Computed values

EAM (force field) predicts that Al6 Cu1 Ti1 [P4/mmm, No. 123] has a volume of the unit cell of 130.0 Å³ and a number of atoms in the cell of 8. r2SCAN+D3(BJ)-ATM gives C1 Hf4 N1 [Cmmm, No. 65] a cell volume of 188.5 Å³, a number of atoms in the cell of 12 and a volume per atom of 15.71 Å³. WC gives Al2 Ga1 P3 [P3m1, No. 156] a unit-cell volume of 124.1 Å³, a number of formula units Z of 1 and a volume per atom of 20.68 Å³. HISS gives Hf3 Rh1 [Fm-3m, No. 225] a cell volume V of 305.0 Å³ and a number of atoms in the cell of 16. DFT-PBEsol predicts that Ir2 Mg1 O4 [Fd-3m, No. 227] has a unit cell volume (Z = 8) of 649.2 Å³. HSEsol predicts that Ag1 Pb11 Sn4 Te16 [P1, No. 1] has a volume of the unit cell (Z = 1) of 1031 Å³. SOGGA predicts that Al4 Mo1 [I4/m, No. 87] has a conventional cell volume of 150.0 Å³, a number of formula units Z of 2 and a volume per atom of 15.00 Å³. DFT-PBEsol predicts that Hf2 N2 O1 [C2/m, No. 12] has a cell volume V (Z = 6) of 347.8 Å³.